Computed values

Si5CGe4 (I-4m2) by vdW-DF3-opt2 (remark: doubtful: it includes the strain energy of another functional's geometry) -> E<sub>form</sub> 0.2 eV atom⁻¹
SrAu2F12 (P-4m2) by r²SCAN+rVV10 -> energy above the convex hull 0.0 meV per atom, cohesive energy 3.05 eV atom⁻¹, density ρ 4.90 g/cm^3, E<sub>form</sub> (SOC) -1.732 eV atom⁻¹
TaPt5, (110) film, about 14 Å thick ({311} on the underlying cubic axes), with Rh for the outermost Pt by HISS -> computed energy band gap 0.0 eV
Y2BO3N (P3m1) by DFT-HSE06 -> computed energy band gap 4.6 eV
calcium zirconate (Cmcm, orthorhombic) by DFT-HSE06 -> computed minimum vertical gap between the valence and conduction bands 5.21 eV, computed fundamental gap including spin–orbit effects 5.20 eV
K2I3Br (C2/m) by DFT-PBEsol -> static dielectric constant 7
C<sub>12</sub>H<sub>18</sub>O<sub>7</sub> (P-1, triclinic) by DFT-HSE06 -> computed energy band gap 5.5 eV
cesium radium iodide (Cs<sub>2</sub>RaI<sub>4</sub>) (C2/m, monoclinic) by r²SCAN+rVV10 shifted to the HSE06 gap -> refractive index extrapolated to infinite wavelength 1.82, high-frequency dielectric constant 3.30, n(589 nm) 1.86, Δn (long-wavelength limit) 0.024, double refraction for 589 nm light 0.025, V-number 25
distrontium cuprate (Immm, orthorhombic) by r²SCAN+rVV10 -> elongation of the equilibrium crystal shape 1.05, flatness of the equilibrium crystal habit 1.18, relative area of the most exposed facet family in the Wulff construction 37 %, mean specific surface energy of the Wulff polyhedron 1.027 J m-2, formation energy of a 5-nanometer particle -2.250 eV atom⁻¹, particle sphericity from the Wulff construction 0.87
indium gallium aluminum arsenide (InGaAlAs<sub>3</sub>) (I4mm, tetragonal) by PET-MAD-S 1.6 (machine-learned potential) -> C<sub>44</sub> 32.50 GPa, ν<sub>H</sub> 0.274, v<sub>L</sub> (polycrystal) 4.650 km s⁻¹, v<sub>t</sub> (polycrystal) 2.596 km s⁻¹, Debye temperature from elastic constants 308.9 K
lanthanum palladium germanide (LaPdGe<sub>2</sub>) (Cmcm, orthorhombic) by DFT-PBEsol -> E<sub>form</sub> -0.9 eV atom⁻¹
Ti3FeCo2 (P4/mmm) by DFT-r2SCAN -> computed energy band gap 0.0 eV